r2SCAN gives ScNi₃Cu₂ (#191) a formation energy relative to the convex hull of 77 meV/atom, an E_coh of 4.49 eV atom⁻¹, a density of states at the Fermi energy of 0.70 per eV per atom, an unrenormalized Sommerfeld coefficient γ_0 of 9.96 mJ/(mol K²) and a crystallographic density D_x of 7.48 g/cm^3.
r2SCAN predicts that DyMoC2 (Pnma) has a formation energy relative to the convex hull of 21 meV/atom, a density of states at the Fermi energy of 0.34 per eV per atom, an unrenormalized Sommerfeld coefficient γ_0 of 3.16 mJ/(mol K²) and a crystallographic density D_x of 9.05 g/cm^3.
r2SCAN gives WCr (Imma) a formation energy relative to the convex hull of 183 meV/atom, an E_coh of 5.54 eV atom⁻¹, a density of states at the Fermi energy of 0.31 per eV per atom, an unrenormalized Sommerfeld coefficient γ_0 of 1.48 mJ/(mol K²), a crystallographic density D_x of 14.04 g/cm^3 and an E_form (SOC) of 0.193 eV atom⁻¹.
r2SCAN gives Ni₇PdPt₄ (#2) a formation energy relative to the convex hull of 41 meV/atom, an E_coh of 5.01 eV atom⁻¹, a density of states at the Fermi energy of 1.06 per eV per atom, an unrenormalized Sommerfeld coefficient γ_0 of 30.0 mJ/(mol K²), a crystallographic density D_x of 14.06 g/cm^3 and an E_form (SOC) of -0.056 eV atom⁻¹.
r2SCAN predicts that Ba₂SmReO₆ (#225) has a formation energy relative to the convex hull of 0.0 meV/atom, a density of states at the Fermi energy of 0.40 per eV per atom, an unrenormalized Sommerfeld coefficient γ_0 of 9.5 mJ/(mol K²), a crystallographic density D_x of 7.70 g/cm^3, a net moment of the non-4f electrons of 0.00 μB per formula unit and an E_form (SOC) of -2.854 eV atom⁻¹.
r2SCAN gives La₂C₂S (#15) a formation energy relative to the convex hull of 35 meV/atom, an E_coh of 6.41 eV atom⁻¹, a density of states at the Fermi energy of 0.30 per eV per atom, an unrenormalized Sommerfeld coefficient γ_0 of 3.55 mJ/(mol K²) and a crystallographic density D_x of 5.33 g/cm^3.
r2SCAN gives AgIrCl₂F₄ (#12) a formation energy relative to the convex hull of 0.0 meV/atom, an E_coh of 3.29 eV atom⁻¹, a density of states at the Fermi energy of 0.38 per eV per atom, an unrenormalized Sommerfeld coefficient γ_0 of 7.20 mJ/(mol K²), a crystallographic density D_x of 5.45 g/cm^3 and an E_form (SOC) of -1.291 eV atom⁻¹.
r2SCAN gives Sc₃Zn₄Al₂ (#12) a formation energy relative to the convex hull of 6 meV/atom, an E_coh of 3.25 eV atom⁻¹, a density of states at the Fermi energy of 0.54 per eV per atom, an unrenormalized Sommerfeld coefficient γ_0 of 11.52 mJ/(mol K²) and a crystallographic density D_x of 4.73 g/cm^3.